DFT results

According to PBEsol, the molybdenum aluminum sulfide Mo4AlS8 (I-4m2, no. 119) (remark: doubtful: the cell isn't fully relaxed) has a cell volume (Z = 2) of 451.0 Å³.
At the PBE+D3(BJ) level, ZrPt3S4Se4 (P3m1, no. 156) shows a cell volume of 235.9 Å³, a number of formula units Z of 1 and a volume per atom of 19.66 Å³.
At the r2SCAN+U level, rock-salt MnO (Fm-3m, no. 225) shows a cell volume of 87.68 Å³ and a number of formula units Z of 4.
According to LDA, Ge3ScGaTe6 (R3m, no. 160) has a cell volume (hexagonal axes, 33 atoms) of 874.0 Å³ and a volume per atom of 26.49 Å³.
According to HSE06, ZnIn2Se2S2 (Cmm2, no. 35) has a cell volume (Z = 2) of 362.7 Å³.
At the r2SCAN+rVV10 level, chalcopyrite ZnSiP2 (I-42d) shows a cell volume (Z = 4) of 300.3 Å³.
According to r2SCAN, Ti7B10N2 (R-3m, no. 166) has a cell volume (hexagonal axes, Z = 3) of 497.0 Å³.
According to r2SCAN, the protactinium zirconium nitride Pa2ZrN3 (Immm, no. 71) has a cell volume (12 atoms) of 179.0 Å³ and a volume per atom of 14.92 Å³.
According to SevenNet-l3i5 (machine-learned potential), the niobium vanadium nitride NbVN (P4/nmm, no. 129) has a cell volume (Z = 2) of 72.49 Å³.
According to MACE-MPA-0 (machine-learned potential), La3O2S (P-3m1) has a cell volume of 115.8 Å³ and a number of atoms in the cell of 6.
At the r2SCAN level, intermetallic MoIr (Cmmm, no. 65) shows a cell volume (Z = 4) of 119.4 Å³.
According to r2SCAN, inverse spinel NiMn2O4 (Imma, no. 74) has a cell volume (Z = 4) of 291.2 Å³ and a volume per atom of 10.40 Å³.
According to PET-OMat-S (machine-learned potential), the indium gallium aluminum arsenide In2Ga2AlAs5 (R3m, no. 160) has a cell volume (hexagonal axes) of 781.8 Å³ and a number of formula units Z of 3.
According to LDA, Cs2GeClBr5 (I4mm, no. 107) has a cell volume of 541.8 Å³, a number of formula units Z of 2 and a volume per atom of 30.10 Å³.
According to PET-OMat-S (machine-learned potential), intermetallic Ta2Nb2Pt (Cm, no. 8) has a cell volume (Z = 2) of 175.9 Å³.
At the PBEsol level, Ge2C (P-3m1) shows a cell volume (Z = 2) of 91.33 Å³ and a volume per atom of 15.22 Å³.
According to r2SCAN, the sodium copper nickel oxide NaCu3Ni4O12 (Im-3, no. 204) has a cell volume (Z = 2) of 354.8 Å³.
According to r2SCAN, Ba3V2O8 (R-3m) has a cell volume (hexagonal axes) of 619.6 Å³ and a number of atoms in the cell of 39.
According to PBEsol, ordered Sc0.125Ga0.125Al0.75N (F-43m, no. 216) has a cell volume of 707.1 Å³ and a number of atoms in the cell of 64.
At the r2SCAN level, the zinc manganese sulfide ZnMnS2 (I-42d, no. 122) shows a cell volume (16 atoms) of 327.2 Å³.
According to PBEsol, Au3O2 (R-3m) has a cell volume (hexagonal axes) of 239.8 Å³ and a number of formula units Z of 3.
At the r2SCAN level, marcasite-type RuAs2 shows a cell volume of 101.2 Å³, a number of formula units Z of 2 and a volume per atom of 16.86 Å³.
According to HSE06+D3, ScHI2 (Cmcm, no. 63) has a cell volume (Z = 4) of 386.0 Å³.
According to PBE, TiGeO4 (Cmmm) has a cell volume of 123.0 Å³ and a number of atoms in the cell of 12.